Compound, Space group, System, Theory, Remark, Result, observed
MgBeS2, I-42d, antisite Mg on the Be sublattice, r2SCAN with HSE06 band edges, -, no. of unpaired e⁻ (charge +1) 1; no. of unpaired e⁻ (charge 0) 0.00, -
ScRhIrGa, F-43m, -, HSE, -, bandgap calculated with spin–orbit coupling (SOC) 0.00 eV, -
FrNb(AsO4)2, C2/m, -, r²SCAN, -, effective electron mass in the b direction 0.68 mₑ; electron effective mass along [100] 1.1 mₑ, -
pyrite-type MgSe2, Pa-3, N on Se's site, r2SCAN with HSE06 band edges, further charges may be stable, zero-phonon transition energy for electron capture by the q = 0 defect 1.94 eV; structural relaxation energy after a defect of charge 0 captures an electron 0.46 eV; mean phonon energy of the q → q − 1 electron-capture transition with q = 0 48 meV; lower-bound estimate of the Huang–Rhys parameter S for electron trapping in charge state 0 9.6; classical electron capture barrier for charge state 0 1.18 eV; luminescence peak if a centre of charge 0 captures an electron radiatively 1.48 eV, -
Pd2Au2Ag3, C2/m, "(110) slab, 3.7 Å slab", HSE, doubtful: it includes the strain energy of another functional's geometry, specific surface energy 1.23 J/m^2, -
Rb3Cu2ZnF9, P-3m1, -, r²SCAN, -, Cu–F nearest-neighbor distance 2.03 Å; Zn–F nearest-neighbor distance 2.05 Å; Rb–F nearest-neighbor distance 2.88 Å, -
SrNi2Ge2, I4/mmm, -, GGA-PBEsol, -, DOS within ~0.4 eV of EF 0.664 states/eV per atom, -
TiAs2O7, P21/c, -, HSE, -, clamped-ion dielectric permittivity ε(∞) 3.43; refractive index n 1.85; birefringence δ 0.043; below-gap reflectance 0.089; high-frequency polarizability α∞ 14.7 Å³ per formula unit, -
scheelite-type strontium molybdate(VI), -, -, the RPA on formation and cohesion (on r2SCAN's orbitals), -, cohesive energy E_coh from ACFDT-RPA 5.60 eV/atom; RPA formation energy -2.65 eV/atom, "formation enthalpy -370 kcal/mol, or -2.67 eV/atom (298 K)"
Sr8Ga2P, C2/m, -, r²SCAN, -, logarithmic volume derivative of the magnetic moment 0.52; bulk modulus B 15.5 GPa, -
K2Na2IrO4, P21/c, "(10-2) slab, outermost layer K, subsurface Na", r²SCAN, -, vertical relaxation of surface potassium (negative towards the centre of the slab) -0.27 Å, -
Zr5Ge4, P41212, "(110) slab, outermost layer half a plane of Zr, subsurface 2 Ge", r²SCAN, -, vertical relaxation of surface zirconium (negative towards the centre of the slab) -0.19 Å, -